| Compound | Symmetry | Method | Result |
|---|---|---|---|
| As2CuSc3Te2 | P-4m2 | HSE | cell volume (Z = 1) 236.0 Å³ |
| Ag3NiIn2 | Pm | GGA-PBEsol | cell volume (Z = 1) 101.9 Å³ |
| NbO4V | I-4m2 | GGA-PBEsol | cell volume 143.4 Å³; number of atoms in the cell 12 |
| HfO6Sn2 | P42/mnm | r²SCAN+rVV10 | cell volume 219.4 Å³; number of atoms in the cell 18 |
| Cl6CsNaSr2 | R3 | r²SCAN | cell volume (hexagonal axes) 992.9 Å³; number of formula units Z 3 |
| Ca3GaO | Pm-3m | r²SCAN+rVV10 | cell volume (5 atoms) 107.5 Å³ |
| Al2C2Hf3Zr3 | Cm | GGA-PBEsol | cell volume 346.5 Å³; number of formula units Z 2 |
| C4RuSc3 | C2/m | r²SCAN | cell volume (32 atoms) 369.0 Å³ |